Computed values

## HgCd2S2Se (Cmc2_1)
r²SCAN results
conventional cell volume (24 atoms): 641.1 Å³
volume per atom: 26.71 Å³

## PbS2 (P4_2/nmc)
HSE06+D3 results
unit cell volume (6 atoms): 153.0 Å³

## GaBiTl2Te4 (I-42m)
r2SCAN+rVV10 results
unit-cell volume (Z = 2): 525.8 Å³

## LaYAl2S6 (R32)
CHGNet 0.3.0 (machine-learned potential) results
unit-cell volume (hexagonal axes, Z = 3): 606.8 Å³

## Tl2Li4CS (R-3m)
PBE results
unit cell volume (hexagonal axes, 24 atoms): 438.5 Å³

## B1 InN
AM05 results
unit-cell volume (Z = 4): 100.4 Å³

## BaMg4Si3 (P4/mmm)
r²SCAN results
conventional cell volume (8 atoms): 182.6 Å³

## AuNb2 (Cmme)
r²SCAN results
cell volume V (Z = 4): 213.5 Å³
volume per atom: 17.79 Å³

## ReNbS3Se (P3m1)
r2SCAN+D3(BJ) results
unit cell volume (6 atoms): 113.7 Å³

## antiperovskite Sr3SnO (Pm-3m)
r²SCAN results
cell volume V: 136.3 Å³
number of atoms in the cell: 5

## Mn3SnC (Pm-3m)
r²SCAN results
conventional cell volume (Z = 1): 68.50 Å³

## WRuN2 (P3m1)
r2SCAN+D3(BJ)-ATM results
unit-cell volume: 160.4 Å³
number of atoms in the cell: 16

## chalcopyrite GaAgSe2
PET-OMAD-S (machine-learned potential) results
volume of the unit cell (Z = 4): 388.9 Å³

## AgYF4 (P3)
r²SCAN results
volume of the unit cell (Z = 3): 231.7 Å³

## SnPbCs2F6 (Fm-3m)
r²SCAN results
unit cell volume (40 atoms): 875.2 Å³

## chalcopyrite AlLiTe2
PBE results
volume of the conventional unit cell: 491.1 Å³
number of formula units Z: 4
volume per atom: 30.69 Å³

## SnAgBa (P4/nmm)
HSEsol results
conventional cell volume (Z = 2): 183.6 Å³

## CaCuZn2 (R3m)
r²SCAN results
unit cell volume (hexagonal axes, 12 atoms): 235.9 Å³

## Ru2Nb (I4/mmm)
PBE results
conventional cell volume: 92.42 Å³
number of atoms in the cell: 6
volume per atom: 15.40 Å³

## LiCu5I6 (P3m1)
r2SCAN+rVV10 results
volume of the conventional unit cell: 321.5 Å³
number of atoms in the cell: 12

## Ba3Pt2Sb3 (Cmcm)
r²SCAN results
unit cell volume: 1018 Å³
number of atoms in the cell: 32
volume per atom: 31.80 Å³

## rocksalt CsBr (Fm-3m)
PBEsol results
volume of the unit cell (8 atoms): 371.6 Å³

## RbNaAl2Te4 (P4/nbm)
r2SCAN+rVV10 results
unit-cell volume (16 atoms): 501.8 Å³

## davemaoite (CaSiO3) (Pm-3m)
PBEsol+D3 results
unit cell volume: 45.52 Å³
number of atoms in the cell: 5

## NbBSn2 (R3m)
PBEsol results
volume of the conventional unit cell (hexagonal axes): 222.7 Å³
number of atoms in the cell: 12

## HgAl4P4Te (R3m)
MACE-MPA-0 (machine-learned potential) results
unit-cell volume (hexagonal axes, 30 atoms): 689.4 Å³
volume per atom: 22.98 Å³

## LaSc2LuO6 (R32)
PBE results
unit-cell volume (hexagonal axes, Z = 3): 390.4 Å³
volume per atom: 13.01 Å³

## Al2Gd (Fd-3m)
r²SCAN results
cell volume: 489.8 Å³
number of atoms in the cell: 24
volume per atom: 20.41 Å³

## PtHg (P4/mmm)
MACE-MPA-0 (machine-learned potential) results
unit cell volume (Z = 1): 36.19 Å³
volume per atom: 18.09 Å³

## Ga2O3 (R-3)
r²SCAN results
unit cell volume (hexagonal axes): 305.3 Å³
number of atoms in the cell: 30

## TiMo2AlC2 (P63/mmc)
PET-MAD-S 1.6 (machine-learned potential) results
conventional cell volume (Z = 2): 146.5 Å³

## Al2FeN3 (I-4m2)
r²SCAN results
unit cell volume (12 atoms): 128.0 Å³
volume per atom: 10.67 Å³